First-principles data

formula	space group	case	theory	result
Be4SrBaN4	P4/m	temperature: 300	Boltzmann equation in PET-OMAD (on a structure that the potential relaxed and DFT didn't)	mean lattice thermal conductivity at 300 K by the Boltzmann equation in a learned potential 8.30 W/(m K); lattice thermal conductivity in its best direction at 300 K by the Boltzmann equation in a learned potential 11.00 W/(m K); lattice thermal conductivity in its worst direction at 300 K by the Boltzmann equation in a learned potential 2.90 W/(m K); ratio of the best direction's lattice thermal conductivity to the worst's at 300 K by the Boltzmann equation in a learned potential 3.76; mean lattice thermal conductivity with one isotope of each element at 300 K by the Boltzmann equation in a learned potential 8.30 W/(m K); mean width of the phonons, as a share of their frequency, at 300 K by the Boltzmann equation in a learned potential 2.5 %
ScW2Re3B4	Pmmm	-	r2SCAN	density 14.71 g/cm³; cohesive energy 7.05 eV/atom; states at Fermi level 0.48 per eV per atom
Al2BaPo4	P4/nbm	-	r2SCAN+rVV10	volume 37.5 Å³ per atom
AlCu2Pt	Fm-3m	-	PW91	volume 13.6 Å³ per atom